First-principles data

[r2SCAN+rVV10] In1 Se3 Si1 (R-3, #148): energy to give off solid Se = 0.89 eV per Se atom, mass that the first step gives off as Se = 41.6 %
[r2SCAN] Rb2Cu2TiSe4 (rubidium copper titanium selenide) (P222, #16) (remark: the crystal is unstable): energy to give off solid Se = 1.08 eV per Se atom